[HSE06] Al2Ag2SeS3 in C2, N-on-S substitution, 2b site (0, 0.72, 0.5): transition level ε(-/0) measured from the VBM = 0.58 eV, transition level ε(-/0) measured down from the CBM = 2.33 eV
[r2SCAN] Na2Cu(SO4)2·2H2O in P21/c: energy above the convex hull = 0.0 meV/atom, cohesive energy = 4.08 eV atom⁻¹, ρ = 2.94 g/cm³; vs lab value: density = 2.9 g/cm³ (kroehnkite)
[r2SCAN] Cs in Fm-3m, (100) surface, ending in half a plane of Cs over Cs: mean of the two principal surface stresses (tension positive) = 0.0 N/m
[HSE06] glassy La0.1818Hf0.1818O0.6364, H interstitial (remark: this method failed its lab check; a learned potential made the glass; the carrier often lies away from the defect): std. dev. of the +1/0 charge transition level (above VBM, over sites) = 0.42 eV, std. dev. of the 0/-1 charge transition level (above VBM, over sites) = 0.56 eV